Crystal	Symmetry	Theory	Remark	Total spin moment [μB/formula unit]
Mg₂SnS₄	I-4, tetragonal	r2SCAN	-	0.00
CaMnAlF₇	P2/m, monoclinic	PBEsol	-	0.00
ThAg₂P₂	P-3m1, trigonal	r2SCAN	-	0.00
BaCdSbF	P4/nmm, tetragonal	HSE06+D3	-	0.00
MnFe3Ni3	R3m	r2SCAN	another spin order may be lower	14.02
Ru₃Ni₃P₄	Pmm2, orthorhombic	revPBE	-	0.20
Ta₃V₂S₈	C2/m, monoclinic	PBEsol	another spin order may be lower	1.05
Hf₃B₄N	P6₃/mmc, hexagonal	r2SCAN	-	0.00
ScZr₅Cu₂Ga₂Si₇S₂	Pmmn, orthorhombic	LDA	-	0.00
CsTl₂PuBr₆	P2₁/c, monoclinic	r2SCAN+U	-	5.0
NaNbO₃	R3c, rhombohedral	HSE06+D3	-	0.00
Ni8Zn2N3	Cmmm	r2SCAN	-	0.00
Rb5Fe2O3Br5	R-3m	r2SCAN+rVV10	-	0.00
CaNi₃Cu₂	P6/mmm, hexagonal	r2SCAN	the magnetic order is undecided	0.60
Zn(N₃)₂	C2, monoclinic	HSE06	-	0.00
CuGa₃As₂Te₂	P-4m2, tetragonal	r2SCANh	-	0.00
Gd₂AuSn₄	P-4m2, tetragonal	PBE	another spin order may be lower	14.03
UMn	Fd-3m, cubic	PBEsol	-	0.99
Ba₃Fe₂O₆	I4/mmm, tetragonal	r2SCAN	-	0.00
Ta₉As₂S₆	P-62m, hexagonal	r2SCAN	-	0.00
Mn6Sn2CN	P4/mmm	r2SCAN	-	0.00
Lu₂WO₆	P4₂/mnm, tetragonal	r2SCANh	-	0.00
Y₂AgAl₃	R-3m, rhombohedral	r2SCAN	-	0.00
CrPd₄	I4/m, tetragonal	PBEsol	not the ground state	3.07